Simulation summary

BaLaCl$_5$ (C2/c, #15) by r2SCAN+rVV10 -> calculated a$_V$ (lowest direct gap) -1.75 eV, bulk modulus of elasticity 40.5 GPa
xenotime-type LuAsO$_4$ by r²SCAN -> calculated a$_V$ (lowest direct gap) -6.02 eV, bulk modulus of elasticity 148 GPa